{"compound": "InGa2Ge", "space_group": "P4/mmm", "method": "HSE06", "unit-cell volume (4 atoms) [Å³]": 82.64, "volume per atom [Å³]": 20.66}
{"compound": "InPtSn", "space_group": "F4̄3m", "method": "r2SCAN", "unit-cell volume [Å³]": 266.0, "number of atoms in the cell": 12}
{"compound": "CdHgSSe", "space_group": "Ima2", "method": "r2SCAN", "unit-cell volume (32 atoms) [Å³]": 880.1}
{"compound": "HfNbN2", "space_group": "P-6m2", "method": "optB88-vdW", "unit-cell volume (4 atoms) [Å³]": 46.13, "volume per atom [Å³]": 11.53}
{"compound": "BiGaO₄", "space_group": "Cmmm", "method": "r2SCAN", "unit-cell volume [Å³]": 141.0, "number of atoms in the cell": 12, "volume per atom [Å³]": 11.75}
{"compound": "potassium dichloroiodate", "space_group": "C2/c", "method": "SG4", "unit-cell volume (Z = 4) [Å³]": 634.6, "volume per atom [Å³]": 39.66}
{"compound": "PdPt₃", "space_group": "Pm3̄m", "method": "PBEsol", "unit-cell volume (Z = 1) [Å³]": 59.50}
{"compound": "CuMgScZn", "space_group": "F4̄3m", "method": "LDA", "unit-cell volume [Å³]": 251.7, "number of atoms in the cell": 16}